Task: estimate the r²SCAN+U result for Cs2RbMn2F7 (space group I4/mmm).
Answer: rms displacement of F along c at 298 K 0.125 Å and root-mean-square displacement of fluorine perpendicular to the c axis at 298 K 0.128 Å

Task: estimate the HSE06+SOC result for hole carriers in AgSb(PO4)2 (space group P-3, no. 147).
Answer: peak τ-scaled power factor σS²/τ at 300 K 7.4 ×10¹⁰ W/(m K² s), peak τ-scaled power factor σS²/τ at 600 K 18 ×10¹⁰ W/(m K² s) and peak τ-scaled power factor σS²/τ at 900 K 23 ×10¹⁰ W/(m K² s)

Q: What does DFT-r2SCAN give for Sc2PtSn2 (space group C2/m, no. 12)?
A: The enthalpy of formation is -0.85 eV atom⁻¹.

Q: What does rVV10 give for HfSn4S6Se4 (space group P3m1) (-0.75% biaxial strain in the (0001) plane)?
A: The E_strained − E_unstrained is 1.104 meV/atom and the average in-plane stress (σ_xx + σ_yy)/2 (tensile > 0) is -0.970 GPa.

Q: What does DFT-r2SCAN give for Fe-57 Mossbauer data on ScFeB4 (space group Pbam, no. 55)?
A: The δ_IS (Fe, rel. to α-Fe) is 0.12 mm/s, the Fe quadrupole splitting is 0.54 mm/s, the Fe-site V_zz is 3.16 ×10²¹ V/m² and the η_Q(Fe) is 0.38.

Task: estimate the r²SCAN shifted to the HSE06 gap result for AgPd(BF4)2 (space group C2/m, no. 12).
Answer: refractive index for 589 nm light polarised at an angle of 26° to the a-axis 1.42, refractive index for 589 nm light polarised parallel to the b-axis 1.43 and refractive index (589 nm, 34° from c) 1.43

Task: estimate the DFT-r2SCAN result for RbAuF4 (rubidium tetrafluoroaurate) (space group I4/mcm, no. 140).
Answer: F_vib(50 K) 42 meV/atom, F_vib(100 K) 36 meV/atom, F_vib(200 K) 14 meV/atom, F_vib(298 K) -17 meV/atom, F_vib(600 K) -153 meV/atom and F_vib(1000 K) -391 meV/atom

Q: What does r²SCAN+rVV10 give for a-La2O3-TiO2-ZrO2-Sc2O3 (molar ratio 35.3:33.1:23:8.6) (remark: a learned potential made the glass)?
A: The harmonic vibrational heat capacity per unit mass at 100 K is 0.186 J g⁻¹ K⁻¹, the harmonic vibrational heat capacity per unit mass at 150 K is 0.277 J g⁻¹ K⁻¹, the harmonic vibrational heat capacity per unit mass at 200 K is 0.343 J g⁻¹ K⁻¹, the harmonic vibrational heat capacity per unit mass at 250 K is 0.390 J g⁻¹ K⁻¹, the harmonic vibrational heat capacity per unit mass at 300 K is 0.423 J g⁻¹ K⁻¹ and the harmonic vibrational heat capacity per unit mass at 400 K is 0.463 J g⁻¹ K⁻¹.

Task: estimate the DFT-r2SCAN result for CaAg2Ga2 (space group I4/mmm).
Answer: imaginary part of the dielectric constant due to interband transitions at 0.5 eV 58, imaginary part of the dielectric constant due to interband transitions at 0.75 eV 22, imaginary part of the dielectric constant due to interband transitions at 1 eV 20, imaginary part of the dielectric constant due to interband transitions at 1.25 eV 20, imaginary part of the dielectric constant due to interband transitions at 1.5 eV 13 and imaginary part of the dielectric constant due to interband transitions at 2 eV 11

Q: What does r²SCAN+rVV10 give for SnGe3Se4 (space group Pmn21)?
A: The selenium 4p occupation number per atom is 4.4 and the barycentre of the filled part of the Se 4p band referenced to the valence band edge E_v is -3.31 eV.

Q: What does DFT-r2SCAN give for CaSi2 on top of 6H-SiC(0001)?
A: The energy per unit interface area is 1.46 J/m².

Task: estimate the r²SCAN with HSE06 band edges result for a nitrogen-for-oxygen substitution in Nd(SO4)(OH) (neodymium hydroxysulfate) (space group P21/c, no. 14) (Wyckoff 4e, x = 0.2, y = 0.07, z = 0.95).
Answer: ZPL position for electron capture by a center of charge 0 4.56 eV, lattice reorganization energy λ (e⁻ capture, initial q = 0) 1.40 eV, average vibrational quantum for electron capture by a centre of charge 0 85 meV, Huang–Rhys factor (lower bound) for electron capture in the 0 charge state 16.4, classical activation energy for non-radiative electron capture by a centre of charge 0 1.79 eV and PL band maximum ħω_max for radiative capture of a CBM electron in charge state 0 3.16 eV

Task: estimate the DFT-r2SCAN result for U3Si (space group I4/mcm).
Answer: total magnetic moment per atom 0.40 μB per atom

Task: estimate the DFT-r2SCAN result for hurlbutite (CaBe2(PO4)2).
Answer: B/G 1.70, speed of longitudinal sound waves 7.59 km/s, transverse sound velocity 4.36 km/s, Debye-averaged speed of sound 4.84 km/s, Θ_D 649 K and κ_ph,min 1.8 W/(m K)

Q: What does r²SCAN+rVV10 give for Ca2ScGaTe5 (space group Cmc21, no. 36)?
A: The Sc-site V_zz is -0.56 ×10²¹ V/m², the η_Q(Sc) is 0.67, the magnitude of the Sc quadrupole coupling constant is 2.96 MHz, the Sc NQR frequency ν_NQR (highest line) is 0.603 MHz, the Ga-site V_zz is -3.91 ×10²¹ V/m² and the η_Q(Ga) is 0.78.

Task: estimate the DFT-HSE06 result for K2NaBi (space group P63/mmc, no. 194) (biaxially strained by -1% in the (0001) plane).
Answer: unit cell dimension a 5.669 Å, cell parameter along the c axis 11.28 Å, ρ 3.281 g cm⁻³, average nearest-neighbor distance 3.485 Å, distance from potassium to the closest atom in its first coordination shell 3.697 Å and maximum distance from K to its first-shell neighbors 3.806 Å

Q: What does DFT-r2SCAN give for an a-InPO4/GaN gate stack (remark: a learned potential made the glass)?
A: The gate insulator density ρ_ins is 3.794 g cm⁻³ and the ion-clamped dielectric constant of the insulator is 2.594.

Q: What does DFT-HSE06 give for Rb3Cr2PuSe6 (space group C2/m, no. 12)?
A: The computed lowest direct bandgap is 1.81 eV.

Q: What does DFT-r2SCAN give for AcN (actinium nitride) (space group Fm-3m, no. 225)?
A: The shear modulus G is 63 GPa and the elastic modulus (E) is 159 GPa.

Q: What does rev-vdW-DF2 give for Au4CuAl (space group Cmmm) (remark: doubtful: it includes the strain energy of another functional's geometry)?
A: The enthalpy of formation is -0.21 eV atom⁻¹.

Task: estimate the r²SCAN+SOC result for Ba2GaGeP (space group P21/m, no. 11).
Answer: valence-band spin splitting 0.00 meV, valence-band linear Rashba/Dresselhaus spin-splitting coefficient 0.00 eV Å, spin splitting Δ_CB 0.00 meV and k-linear conduction-band spin-splitting coefficient 0.00 eV Å

Q: What does DFT-r2SCAN give for the (0 1 0) Li5TaO5 surface (space group C2/m, no. 12) (Li5TaO5 termination above Li5TaO5)?
A: The position of filled surface states above the valence band edge is 0.15 eV and the average surface stress (f_xx + f_yy)/2 (positive in tension) is 1.8 N/m.

Q: What does r²SCAN+rVV10 give for SbTe3 (space group Pmmm)?
A: The R(450 nm) is 89 %, the R(550 nm) is 90 %, the R(633 nm) is 89 % and the R(650 nm) is 89 %.

Task: estimate the DFT-r2SCAN result for Sr2Mn2O4Se (space group Pnma) (at 300 K).
Answer: third- to second-order force ratio F_3/F_2 in percent at classical thermal displacements 17, percentage of the inverse lifetime of heat-carrying phonons due to four-phonon collisions 7 and percentage of lattice thermal conductivity from wave-like tunnelling 9